{"formula": "P4/nmm NaMgAs(001) on P42/nmc HfO2(001)", "xc": "r2SCAN+rVV10 with HSE06 band edges", "valence-band edge of NaMgAs above that of HfO2 [eV]": 4.35, "conduction-band edge of NaMgAs above that of HfO2 [eV]": -0.195}
{"formula": "Cmc21 Si2N2O(110) on I4/mmm Ca2ZnN2(001)", "xc": "r2SCAN+rVV10 with HSE06 band edges", "valence-band edge of Si2N2O above that of Ca2ZnN2 [eV]": -1.52, "conduction-band edge of Si2N2O above that of Ca2ZnN2 [eV]": 3.53}
{"formula": "rhombohedral KYS2(10-14) on top of rhombohedral KDyS2(10-14)", "xc": "r2SCAN+rVV10 with HSE06 band edges", "remark": "4f levels left out", "valence-band edge of KYS2 above that of KDyS2 [eV]": -0.0654, "conduction-band edge of KYS2 above that of KDyS2 [eV]": 0.0248}
{"formula": "rhombohedral chromium tribromide (0001) on top of trirutile magnesium antimonate (001)", "xc": "r2SCAN+rVV10 with HSE06 band edges", "valence-band edge of CrBr3 above that of MgSb2O6 [eV]": 0.29, "conduction-band edge of CrBr3 above that of MgSb2O6 [eV]": 0.02}